{"compound": "TiMoC2", "space_group": "R-3m", "method": "r²SCAN", "volume of the conventional unit cell (hexagonal axes, Z = 3) [Å³]": 122.0}
{"compound": "VSnS3Se", "space_group": "Ima2", "method": "GGA-PBEsol", "volume of the conventional unit cell [Å³]": 521.2, "number of atoms in the cell": 24}
{"compound": "Na2UO4 (sodium monouranate)", "space_group": "Pbam", "method": "r²SCAN+D3(BJ)", "volume of the conventional unit cell (14 atoms) [Å³]": 189.5, "volume per atom [Å³]": 13.54}
{"compound": "In2SeS", "space_group": "P2/m", "method": "PET-OMAD-S (machine-learned potential)", "volume of the conventional unit cell [Å³]": 194.7, "number of formula units Z": 2, "volume per atom [Å³]": 24.34}
{"compound": "LuSH", "space_group": "P-6m2", "method": "PET-OMat-S (machine-learned potential)", "volume of the conventional unit cell (3 atoms) [Å³]": 42.21}
{"compound": "LiAgMgF4", "space_group": "Imma", "method": "r²SCAN", "volume of the conventional unit cell [Å³]": 349.7, "number of atoms in the cell": 28}
{"compound": "W2B (tungsten hemiboride)", "space_group": "I4/mcm", "method": "r²SCAN", "volume of the conventional unit cell [Å³]": 147.1, "number of atoms in the cell": 12}
{"compound": "Ta3Mo2", "space_group": "I4/mmm", "method": "r²SCAN", "volume of the conventional unit cell (Z = 2) [Å³]": 169.0}
{"compound": "Mg2LuZn4", "space_group": "I4/mmm", "method": "r²SCAN", "volume of the conventional unit cell (Z = 2) [Å³]": 248.1}
{"compound": "W3Re4B3", "space_group": "P63mc", "method": "r²SCAN", "volume of the conventional unit cell [Å³]": 245.2, "number of atoms in the cell": 20}
{"compound": "AlGaSb2O8", "space_group": "Cm", "method": "GGA-PBEsol", "volume of the conventional unit cell [Å³]": 293.6, "number of formula units Z": 2}
{"compound": "NiSi2 (nickel disilicide)", "space_group": "Fm-3m", "method": "r²SCAN+rVV10", "volume of the conventional unit cell [Å³]": 155.2, "number of atoms in the cell": 12, "volume per atom [Å³]": 12.93}
{"compound": "RuNbN", "space_group": "P4/nmm", "method": "r²SCAN", "volume of the conventional unit cell (Z = 2) [Å³]": 71.88}
{"compound": "TaS2 (tantalum disulphide)", "space_group": "R-3m", "method": "DFT-LDA", "volume of the conventional unit cell (hexagonal axes, Z = 3) [Å³]": 166.6, "volume per atom [Å³]": 18.51}
{"compound": "CuCl2 (copper dichloride)", "space_group": "P4_2/mnm", "method": "r²SCAN+rVV10", "volume of the conventional unit cell (6 atoms) [Å³]": 130.1, "volume per atom [Å³]": 21.68}
{"compound": "LiMnCoGe", "space_group": "F-43m", "method": "r²SCAN", "volume of the conventional unit cell (Z = 4) [Å³]": 190.2, "volume per atom [Å³]": 11.89}